Computed values

Crystal  Space group  Case  Theory  Result
orthorhombic AuS2Cl  C222_1  -  PET-OMat-S+D3(BJ) (machine-learned potential)  lowest optical phonon at the zone centre (negative if imaginary) 52.73 cm⁻¹
tetragonal RuCd2  P4/mmm  on the lattice of RuIn2  DFT-HSE06  lowest optical phonon at the zone centre (negative if imaginary) 79.96 cm⁻¹
tetragonal Li2RaSiS4  I-42m  -  DFT-r2SCAN  lowest optical phonon at the zone centre (negative if imaginary) 81.73 cm⁻¹; mean electronic relative permittivity 4.186; long-wavelength refractive index (mean over directions) 2.046; birefringence (extraordinary less ordinary index) 0.018
TiPtGe  P-6m2  -  SevenNet-0 (machine-learned potential)  lowest optical phonon at the zone centre (negative if imaginary) 76.63 cm⁻¹
Al4NAs3  Amm2  -  PET-OMAD-S (machine-learned potential)  lowest optical phonon at the zone centre (negative if imaginary) 47.82 cm⁻¹
orthorhombic TiMoCSi  Pmm2  -  PET-MAD-S 1.6 (machine-learned potential)  lowest optical phonon at the zone centre (negative if imaginary) 94.23 cm⁻¹
orthorhombic In3Ga2P3As2  Imm2  +2% biaxial strain in the (001) plane  DFT-HSE06  lowest optical phonon at the zone centre (negative if imaginary) 54.58 cm⁻¹
hexagonal RbAg5  P6/mmm  -  DFT-PBEsol  lowest optical phonon at the zone centre (negative if imaginary) 54.17 cm⁻¹; resistivity from phonons at 300 K (in the basal plane) 10.48 μΩ cm; resistivity from phonons at 300 K (along c) 5.610 μΩ cm; electron-phonon coupling constant λ 0.206; electrons' mean free path at 300 K 22.75 nm